Simulation summary

Hf₂Ni₂InBi in I-42d by HSE06 → calculated least direct gap 0.35 eV, calculated band gap with spin-orbit coupling 0.32 eV, calculated least direct gap with spin-orbit coupling 0.32 eV
Bi₂Si₂O₇ in C2/m by HSE06 → calculated least direct gap 3.54 eV
MnGa2O4 in I-4 by HSE06 → calculated least direct gap 2.98 eV
CsKSiOSe₂ in P-1 by HSE06 → calculated least direct gap 4.02 eV, calculated band gap with spin-orbit coupling 3.66 eV
perovskite SmCrO₃ by r²SCAN+U (remark: 4f levels left out) → calculated least direct gap 3.02 eV
Ba₃TeSe₂ in P-3m1 by r²SCAN+rVV10 → calculated least direct gap 2.27 eV, calculated band gap with spin-orbit coupling 1.75 eV
Bi₃WO₇ in C2 by HSE06 → calculated least direct gap 1.60 eV
CsZrPS₅ in P-1 by HSE06 → calculated least direct gap 2.83 eV, calculated band gap with spin-orbit coupling 2.72 eV